When magnesite (MgCO3) [R-3c] is calculated with r2SCAN meta-GGA, the CBM effective mass is 1.25 m_0.
We ran AM05 on M'-YTaO4 [P2/c] and found that its CBM effective mass is 1.63 m_0.
We ran DFT-LDA on rubidium azide [No. 123] (12 GPa) and found that its CBM effective mass is 0.54 m_0.
We ran r2SCAN meta-GGA on P₂Sr₂Zn [No. 139] and found that its CBM effective mass is 0.46 m_0.
We ran DFT (PBE) on AlInN₂ [No. 160] (in the GaAlN₂ lattice) and found that its CBM effective mass is 0.21 m_0.
When C₄Si₃Sn [No. 215] is calculated with DFT (PBEsol), the CBM effective mass is 0.60 m_0.
We ran DFT-LDA on AsFe₂Nb₂Sb [No. 115] and found that its CBM effective mass is 0.28 m_0.
We ran DFT (PBEsol) on C₂HfSi [No. 156] (+1.6% biaxial strain parallel to (0001)) and found that its CBM effective mass is 0.32 m_0.
When Al₃BN₂P₂ [No. 115] is calculated with DFT (PBEsol) (remark: doubtful: the gap is so narrow that the bands may be inverted), the CBM effective mass is 0.37 m_0.
When an isolated sheet of Hf₂S₂Se₄Zr is calculated with DFT (PBEsol) (remark: doubtful), the CBM effective mass is 0.36 m_0.